When hexagonal PdMgSc (space group P6̄2m) is calculated with r2SCAN meta-GGA, the bare intraband plasma frequency ħω_p is 3.30 eV, the minimum Drude plasma frequency over polarization directions is 2.67 eV, the lowest plasmon frequency is 10.45 eV, the plasmonic FOM (−Re ε/Im ε) at 633 nm is 0.82, the solar absorptance of an opaque sample is 35 % and the T_vis of a 10 nm film is 37 %.
We ran r2SCAN meta-GGA on Co2MnGe (space group P4/mmm) and found that its bare intraband plasma frequency ħω_p is 3.58 eV, its minimum Drude plasma frequency over polarization directions is 3.53 eV, its lowest plasmon frequency is 18.85 eV, its solar absorptance of an opaque sample is 48 %, its T_vis of a 10 nm film is 21 % and its spectral width of the hyperbolic regime is 0.00 eV.
When cubic AgLaCaGe (space group F4̄3m) is calculated with r2SCAN meta-GGA, the bare intraband plasma frequency ħω_p is 3.06 eV, the lowest plasmon frequency is 8.69 eV, the solar absorptance of an opaque sample is 47 %, the T_vis of a 10 nm film is 21 % and the mean imaginary part of the interband dielectric function from 800 to 2500 nm is 18.
When Pd6Au5Zn (space group Cmmm) is calculated with r2SCAN meta-GGA, the bare intraband plasma frequency ħω_p is 5.56 eV, the plasmonic FOM (−Re ε/Im ε) at 633 nm is 0.53, the solar absorptance of an opaque sample is 36 %, the T_vis of a 10 nm film is 28 %, the spectral width of the hyperbolic regime is 0.00 eV and the mean imaginary part of the interband dielectric function from 800 to 2500 nm is 27.
When Ba2PdZn5 (space group Cmcm) is calculated with r2SCAN meta-GGA, the bare intraband plasma frequency ħω_p is 3.10 eV, the minimum Drude plasma frequency over polarization directions is 2.64 eV, the lowest plasmon frequency is 9.82 eV, the plasmonic FOM (−Re ε/Im ε) at 633 nm is 0.60, the solar absorptance of an opaque sample is 32 % and the T_vis of a 10 nm film is 28 %.
When Sc3InO (space group Pm-3m) is calculated with r2SCAN meta-GGA, the bare intraband plasma frequency ħω_p is 3.44 eV, the lowest plasmon frequency is 13.14 eV, the onset of interband transitions is 0.43 eV, the solar absorptance of an opaque sample is 49 %, the T_vis of a 10 nm film is 21 % and the mean imaginary part of the interband dielectric function from 800 to 2500 nm is 14.
When orthorhombic Al₃Tb₂Ge₄ (space group Cmce) is calculated with r2SCAN meta-GGA, the bare intraband plasma frequency ħω_p is 3.67 eV, the minimum Drude plasma frequency over polarization directions is 1.90 eV, the lowest plasmon frequency is 15.95 eV, the solar absorptance of an opaque sample is 37 %, the T_vis of a 10 nm film is 12 % and the spectral width of the hyperbolic regime is 0.00 eV.
When tetragonal IrRh₃Ba₂Ge₄ (space group P4̄m2) is calculated with r2SCAN meta-GGA, the bare intraband plasma frequency ħω_p is 3.10 eV, the minimum Drude plasma frequency over polarization directions is 2.63 eV, the lowest plasmon frequency is 12.31 eV, the solar absorptance of an opaque sample is 50 %, the T_vis of a 10 nm film is 32 % and the spectral width of the hyperbolic regime is 0.00 eV.
When tetragonal AuCo₄Ti₅ (space group P4/mmm) is calculated with r2SCAN meta-GGA, the bare intraband plasma frequency ħω_p is 3.67 eV, the minimum Drude plasma frequency over polarization directions is 2.81 eV, the lowest plasmon frequency is 14.88 eV, the solar absorptance of an opaque sample is 46 %, the T_vis of a 10 nm film is 25 % and the spectral width of the hyperbolic regime is 0.00 eV.
When monoclinic Ir₂NiMg (space group Cm) is calculated with r2SCAN meta-GGA, the bare intraband plasma frequency ħω_p is 4.46 eV, the minimum Drude plasma frequency over polarization directions is 3.32 eV, the plasmonic FOM (−Re ε/Im ε) at 633 nm is 0.24, the solar absorptance of an opaque sample is 34 %, the T_vis of a 10 nm film is 18 % and the spectral width of the hyperbolic regime is 0.00 eV.
We ran r2SCAN meta-GGA on tetragonal Ti₅SiB₂ (space group I4/mcm) and found that its bare intraband plasma frequency ħω_p is 2.40 eV, its lowest plasmon frequency is 18.99 eV, its solar absorptance of an opaque sample is 47 %, its T_vis of a 10 nm film is 25 %, its spectral width of the hyperbolic regime is 0.00 eV and its mean imaginary part of the interband dielectric function from 800 to 2500 nm is 31.
We ran r2SCAN meta-GGA on tetragonal MoTi₂Sc (space group P4/mmm) and found that its bare intraband plasma frequency ħω_p is 3.62 eV, its minimum Drude plasma frequency over polarization directions is 3.18 eV, its lowest plasmon frequency is 14.30 eV, its solar absorptance of an opaque sample is 44 %, its T_vis of a 10 nm film is 19 % and its spectral width of the hyperbolic regime is 0.00 eV.
When monoclinic Pt₂OsLa₆Cl₃ (space group C2/m) is calculated with r²SCAN+rVV10, the bare intraband plasma frequency ħω_p is 2.45 eV, the minimum Drude plasma frequency over polarization directions is 1.19 eV, the lowest plasmon frequency is 11.13 eV, the solar absorptance of an opaque sample is 59 %, the T_vis of a 10 nm film is 61 % and the spectral width of the hyperbolic regime is 0.00 eV.
When YZnGa (space group Immm) is calculated with r2SCAN meta-GGA, the bare intraband plasma frequency ħω_p is 4.50 eV, the minimum Drude plasma frequency over polarization directions is 4.09 eV, the lowest plasmon frequency is 13.69 eV, the plasmonic FOM (−Re ε/Im ε) at 633 nm is 0.27, the solar absorptance of an opaque sample is 45 % and the T_vis of a 10 nm film is 39 %.
We ran r2SCAN meta-GGA on monoclinic Cu₃Ca₂Ge₂ (space group C2/m) and found that its bare intraband plasma frequency ħω_p is 4.29 eV, its minimum Drude plasma frequency over polarization directions is 2.85 eV, its lowest plasmon frequency is 13.91 eV, its plasmonic FOM (−Re ε/Im ε) at 633 nm is 0.30, its solar absorptance of an opaque sample is 43 % and its T_vis of a 10 nm film is 29 %.
We ran r2SCAN meta-GGA on orthorhombic Al₂NiSi (space group Pnma) and found that its bare intraband plasma frequency ħω_p is 4.87 eV, its minimum Drude plasma frequency over polarization directions is 4.21 eV, its lowest plasmon frequency is 18.20 eV, its plasmonic FOM (−Re ε/Im ε) at 633 nm is 0.02, its solar absorptance of an opaque sample is 37 % and its T_vis of a 10 nm film is 16 %.